Computed values

DyCuO3 (space group Pnma), gap: HSE06, wavelength: 589, thickness: 30 / r2SCAN+U+rVV10 with independent particles and HSE06's gap, where absorption reaches 1 per μm (remark: by direct transitions alone, 0.22 eV above the indirect gap) / photon energy at which absorption reaches 1 per μm: 2.46 eV